ZrIrCu₂ [I4/mmm, no. 139]
functional: r2SCAN
(ρλ)_max (worst transport axis): 23.2 ×10⁻¹⁶ Ω m²

Ca5LaMg4 [P4/mmm]
functional: r2SCAN
(ρλ)_max (worst transport axis): 54.8 ×10⁻¹⁶ Ω m²

Cu₂Au₅In [I4/mmm, no. 139]
functional: r2SCAN
(ρλ)_max (worst transport axis): 11.1 ×10⁻¹⁶ Ω m²

Mg4RuIrSi2 [P-6m2]
functional: r2SCAN
(ρλ)_max (worst transport axis): 45.1 ×10⁻¹⁶ Ω m²

FeNi [Pmmn, no. 59]
functional: r2SCAN
(ρλ)_max (worst transport axis): 12.7 ×10⁻¹⁶ Ω m²
transport spin polarisation: 63 %

Cu₂Zn₆Al [C2/m, no. 12]
functional: r2SCAN
(ρλ)_max (worst transport axis): 10.6 ×10⁻¹⁶ Ω m²

SrCoCuGe₂ [I4̄m2, no. 119]
functional: r2SCAN
(ρλ)_max (worst transport axis): 24.9 ×10⁻¹⁶ Ω m²

RhBi4Te [C2/c]
functional: r2SCAN+rVV10
(ρλ)_max (worst transport axis): 66.4 ×10⁻¹⁶ Ω m²

Mg₂In₉Sn [P4/mmm, no. 123]
functional: r2SCAN
(ρλ)_max (worst transport axis): 12.5 ×10⁻¹⁶ Ω m²

Sr₃Pd₇Zn₂ [R3̄m, no. 166]
functional: r2SCAN
(ρλ)_max (worst transport axis): 23.7 ×10⁻¹⁶ Ω m²

LaY₄P₅ [Immm, no. 71]
functional: r2SCAN
(ρλ)_max (worst transport axis): 153 ×10⁻¹⁶ Ω m²

NdAu3Al7 [R-3c]
functional: r2SCAN
(ρλ)_max (worst transport axis): 61.7 ×10⁻¹⁶ Ω m²

Cr₂Sb₃ [C2/m, no. 12]
functional: r2SCAN
(ρλ)_max (worst transport axis): 165 ×10⁻¹⁶ Ω m²

Sc2Zn2Ga [Cmmm]
functional: r2SCAN
(ρλ)_max (worst transport axis): 14.2 ×10⁻¹⁶ Ω m²

Ag₂ZnSn [P4/mmm, no. 123]
functional: r2SCAN
(ρλ)_max (worst transport axis): 10.0 ×10⁻¹⁶ Ω m²

Hf₄NiIr [I422, no. 97]
functional: r2SCAN
(ρλ)_max (worst transport axis): 16.4 ×10⁻¹⁶ Ω m²
transport spin polarisation: -20 %

MoPt3Zn2 [P4/mmm]
functional: r2SCAN
(ρλ)_max (worst transport axis): 10.9 ×10⁻¹⁶ Ω m²

Y₂Pt₃GaSn₄ [P4̄m2, no. 115]
functional: r2SCAN
(ρλ)_max (worst transport axis): 49.9 ×10⁻¹⁶ Ω m²

La₆Au₂S [P2₁/c, no. 14]
functional: r2SCAN
(ρλ)_max (worst transport axis): 54.0 ×10⁻¹⁶ Ω m²
transport spin polarisation: 4 %

ordered Sr₁.₅Ca₀.₅Mg [P4/mmm, no. 123]
functional: r2SCAN
(ρλ)_max (worst transport axis): 20.6 ×10⁻¹⁶ Ω m²

CaMn₆Ge₆ [P6/mmm, no. 191]
functional: r2SCAN
(ρλ)_max (worst transport axis): 22.7 ×10⁻¹⁶ Ω m²
transport spin polarisation: 4 %

LuPd₅As [P4/mmm, no. 123]
functional: r2SCAN
(ρλ)_max (worst transport axis): 30.8 ×10⁻¹⁶ Ω m²

Zr₂MnB₂ [P4/mbm, no. 127]
functional: r2SCAN
(ρλ)_max (worst transport axis): 21.1 ×10⁻¹⁶ Ω m²

Au₇Zn₂Ga [C2/c, no. 15]
functional: r2SCAN
(ρλ)_max (worst transport axis): 14.9 ×10⁻¹⁶ Ω m²